{"formula": "TiO2", "sg": "I41/amd", "xc": "Buckingham (force field)", "unit cell volume [Å³]": 306.0, "number of formula units Z": 4}
{"formula": "HBO", "sg": "Pca2₁, #29", "xc": "r2SCAN", "unit cell volume [Å³]": 102.2, "number of atoms in the cell": 12, "volume per atom [Å³]": 8.520}
{"formula": "Heusler TiFe₂Sn", "sg": "Fm3̄m, #225", "xc": "r2SCAN", "unit cell volume (Z = 4) [Å³]": 214.9}
{"formula": "AlCrTi2Ta2O12", "sg": "Cmmm", "xc": "HSE06", "unit cell volume [Å³]": 376.9, "number of formula units Z": 2}
{"formula": "CaY₂Cu", "sg": "P4/mmm, #123", "xc": "r2SCAN", "unit cell volume [Å³]": 116.7, "number of atoms in the cell": 4}
{"formula": "Si4SeS5O2", "sg": "P1", "xc": "r2SCAN", "unit cell volume [Å³]": 253.4, "number of formula units Z": 1}
{"formula": "BN", "sg": "Fmm2", "xc": "GFN1-xTB (tight binding)", "unit cell volume [Å³]": 74.28, "number of formula units Z": 4, "volume per atom [Å³]": 9.285}
{"formula": "LiNbSe₃", "sg": "P4mm, #99", "xc": "r²SCAN+rVV10", "unit cell volume (5 atoms) [Å³]": 145.2}
{"formula": "Y₄Co₁₉Ir", "sg": "Amm2, #38", "xc": "r2SCAN", "unit cell volume (48 atoms) [Å³]": 675.8}
{"formula": "Zr₃SiO₈", "sg": "I4̄2m, #121", "xc": "r2SCAN", "unit cell volume [Å³]": 257.8, "number of formula units Z": 2}
{"formula": "Cd₄S₂SeTe", "sg": "Cmmm, #65", "xc": "PBEsol", "unit cell volume [Å³]": 354.0, "number of formula units Z": 2}
{"formula": "CuAu-ordered GaAlAs₂", "xc": "GFN1-xTB (tight binding)", "unit cell volume (4 atoms) [Å³]": 91.21}
{"formula": "La₃Mg₄Rh₄", "sg": "Immm, #71", "xc": "r2SCAN", "unit cell volume (22 atoms) [Å³]": 475.0, "volume per atom [Å³]": 21.59}
{"formula": "HfAuAl", "sg": "P6₃/mmc, #194", "xc": "optPBE-vdW", "unit cell volume [Å³]": 109.9, "number of formula units Z": 2}
{"formula": "Sr₄Rh", "sg": "Cmce, #64", "xc": "r²SCAN+rVV10", "unit cell volume [Å³]": 878.0, "number of formula units Z": 4}
{"formula": "HfSnO4", "sg": "Cmmm", "xc": "SevenNet-l3i5 (machine-learned potential)", "unit cell volume (12 atoms) [Å³]": 152.5, "volume per atom [Å³]": 12.71}
{"formula": "In₃AsSb₂", "sg": "I4̄m2, #119", "xc": "PBEsol", "unit cell volume (12 atoms) [Å³]": 389.5, "volume per atom [Å³]": 32.46}
{"formula": "Si₆Se", "sg": "Cmcm, #63", "xc": "r²SCAN+rVV10", "unit cell volume (Z = 4) [Å³]": 593.0}
{"formula": "RaSiSe3", "sg": "Pnma", "xc": "r2SCAN", "unit cell volume (Z = 4) [Å³]": 591.4}
{"formula": "YPd₅Au₂", "sg": "I4/mmm, #139", "xc": "r2SCAN", "unit cell volume (16 atoms) [Å³]": 267.2}
{"formula": "AgGaS₂", "sg": "P4̄m2, #115", "xc": "r2SCAN", "unit cell volume [Å³]": 85.64, "number of atoms in the cell": 4}
{"formula": "InAl₂NAs₂", "sg": "P3m1, #156", "xc": "r2SCAN", "unit cell volume (Z = 1) [Å³]": 120.8}
{"formula": "Ac₂FeAlO₆", "sg": "R3̄, #148", "xc": "HSE06", "unit cell volume (hexagonal axes, 30 atoms) [Å³]": 358.8}
{"formula": "MgNiSiO₄ olivine", "xc": "r²SCAN+U", "unit cell volume [Å³]": 287.6, "number of formula units Z": 4}